According to PBEsol+DMFT at 300 K with J = 0.44 eV and a fixed double counting, ScCoPdIn (space group P4/nmm) (j: 0.44, double counting: fixed, bands: pbesol, kelvin: 300) has a magnetic ions' share of the states at the poorer edge of the gap by DMFT, taken as 0 if there is no gap or a wide band sets it of 0.00 %.
At the r2SCAN level, ordered Mg0.5Hg0.25Cd0.25S (space group I-42m) shows a field gradient Vzz (Mg) of 0.39 ×10²¹ V/m², a field gradient's asymmetry (Mg) of 0.00, a quadrupole coupling size (Mg) of 1.89 MHz, a highest NQR line (Mg) of 0.567 MHz, a field gradient Vzz (Cd) of -1.82 ×10²¹ V/m² and a field gradient's asymmetry (Cd) of 0.00.
At the r2SCAN level, La2Pd5Zn (space group I4mm) shows a mean Bader basin volume (La) of 20.4 Å³, a mean Bader basin volume (Pd) of 21.0 Å³ and a mean Bader basin volume (Zn) of 15.7 Å³.
At the DD-RSH-CAM level, interstitial Cl in bixbyite In2O3 (space group Ia-3) (remark: further charges may be stable) shows a transition level above valence band (+3/+1) of 1.53 eV, a transition level below conduction band (+3/+1) of 2.17 eV, a transition level above valence band (+1/0) of 2.43 eV, a transition level below conduction band (+1/0) of 1.26 eV, a transition level above valence band (0/-1) of 2.60 eV and a transition level below conduction band (0/-1) of 1.10 eV.